Computed values

formula	method	remark	result
Td-WTe2(001)/tetragonal CdAs2(100) interface	r2SCAN+rVV10	this method failed a lab check: work of separation	ideal work of separation 0.35 J/m²
monoclinic NbSb2(10-1)/cubic ZrO2(111) interface	r2SCAN+rVV10	this method failed a lab check: work of separation	ideal work of separation 0.34 J/m²
cubic PtAl(100)/β-Mo2N(001) interface	r2SCAN+rVV10	-	ideal work of separation 2.70 J/m²; shortest nearest-neighbour distance across the interface 2.34 angstrom; work function of PtAl minus that of Mo2N 0.795 eV
rutile IrO2(100)/cubic CoSi(110) interface, fit 2	r2SCAN+rVV10	-	ideal work of separation 3.56 J/m²; shortest nearest-neighbour distance across the interface 1.66 angstrom; work function of IrO2 minus that of CoSi 0.996 eV
cubic RuS2(100)/tetragonal BaTiO3(100) interface	r2SCAN+rVV10	-	ideal work of separation 0.999 J/m²; shortest nearest-neighbour distance across the interface 2.58 angstrom; interface dipole -0.830 eV
tetragonal WB(001)/α-MoB(001) interface	r2SCAN+rVV10	-	ideal work of separation 6.12 J/m²; shortest nearest-neighbour distance across the interface 1.86 angstrom; work function of WB minus that of MoB -0.0180 eV
cubic YPd3(110)/cubic Fe(110) interface	r2SCAN+rVV10	-	ideal work of separation 4.14 J/m²; shortest nearest-neighbour distance across the interface 2.51 angstrom; work function of YPd3 minus that of Fe -0.572 eV
MAX-phase Zr2InN(0001)/tetragonal GeO2(100) interface	r2SCAN+rVV10	this method failed a lab check: work of separation	ideal work of separation 5.27 J/m²
pyrochlore Bi2Ru2O7(111)/orthorhombic K2Se3(110) interface	r2SCAN+rVV10	this method failed a lab check: work of separation	ideal work of separation 0.660 J/m²
monoclinic LuNbO4(110)/hexagonal BeO(11-20) interface	r2SCAN+rVV10	-	ideal work of separation 1.12 J/m²; shortest nearest-neighbour distance across the interface 1.61 angstrom; interface dipole -1.47 eV
cubic LiBr(100)/rock-salt KF(100) interface	r2SCAN+rVV10	-	ideal work of separation 0.294 J/m²; shortest nearest-neighbour distance across the interface 3.02 angstrom; interface dipole 1.45 eV
C2/m CoGe(001) on P-4m2 InGaSb2(112) [zincblende (110)]	r2SCAN+rVV10	this method failed a lab check: work of separation	ideal work of separation 2.11 J/m²
Fm-3m PbTe(111) on P63/mmc YSF(0001)	r2SCAN+rVV10	-	ideal work of separation 0.530 J/m²; shortest nearest-neighbour distance across the interface 2.36 angstrom; interface dipole -1.23 eV
cubic HfO2(110)/ferroelectric orthorhombic ZrO2(110) interface	r2SCAN+rVV10	-	ideal work of separation 3.97 J/m²; shortest nearest-neighbour distance across the interface 2.11 angstrom; interface dipole -0.04 eV
cubic NaBr(100)/hexagonal BN(0001) interface	r2SCAN+rVV10	-	ideal work of separation 0.232 J/m²; shortest nearest-neighbour distance across the interface 3.50 angstrom; interface dipole 0.225 eV
P63/mmc Dy(0001) on R-3m Y2C(0001)	r2SCAN+rVV10	-	ideal work of separation 2.15 J/m²; shortest nearest-neighbour distance across the interface 3.83 angstrom; work function of Dy minus that of Y2C -0.661 eV